Within phonons alone in r2SCAN, at 300 K, Al1 Zn4 (R-3m, no. 166) is found to have a mean free path of electrons at 300 K in r2SCAN, with any correction for spin-orbit coupling of 13.7 nm and a phonon-limited resistivity at 300 K of 5.31 μΩ cm.